Calculated properties

Calculations on C8H30N4O12P4 (P-1) with r²SCAN+rVV10 yield an energy above hull of 79 meV/atom, a cohesive energy of 4.26 eV/atom and a density of 1.86 g/cm³.